Calculated properties

GeTiO2Te (I4mm) was studied in DFT (PBEsol), where its conventional cell volume (10 atoms) equals 152.9 Å³.
Within PET-OMat-S (machine-learned potential), K2CdGeS4 (I-42m) is found to have a unit cell volume (16 atoms) of 412.7 Å³ and a volume per atom of 25.80 Å³.
TiSnS2Te2 (P3m1) was studied in rVV10, where its volume of the unit cell equals 156.2 Å³, its number of formula units Z equals 1 and its volume per atom equals 26.03 Å³.
Cu2InGaO4 (P-3m1) was studied in WC, where its unit cell volume equals 99.80 Å³ and its number of formula units Z equals 1.
Within MACE-MPA-0 (machine-learned potential), CsLiMgO2 (C2/m) is found to have a unit cell volume of 322.2 Å³, a number of formula units Z of 4 and a volume per atom of 16.11 Å³.
Within DFT (r2SCAN), Y5PdAu4Ga30 (P4/m) is found to have a unit cell volume of 758.8 Å³ and a number of formula units Z of 1.
K2TlAsCl6 (R3) was studied in DFT (r2SCAN), where its unit cell volume (hexagonal axes) equals 944.8 Å³ and its number of atoms in the cell equals 30.
RbPuGe2Br8 (P-1) was studied in r2SCAN+rVV10, where its volume of the unit cell (Z = 1) equals 422.0 Å³.
Within DFT (r2SCAN), orthorhombic perovskite TbRhO3 is found to have a unit-cell volume of 229.4 Å³ and a number of formula units Z of 4.
Within SevenNet-0 (machine-learned potential), MnCo3B4 (Pm) is found to have a unit-cell volume of 62.86 Å³ and a number of formula units Z of 1.
Pt7Au (Fm-3m) was studied in DFT (r2SCAN), where its volume of the unit cell (32 atoms) equals 496.9 Å³ and its volume per atom equals 15.53 Å³.
Li2BrCl (P4/mmm) was studied in DFT (r2SCAN), where its cell volume V equals 74.84 Å³ and its number of formula units Z equals 1.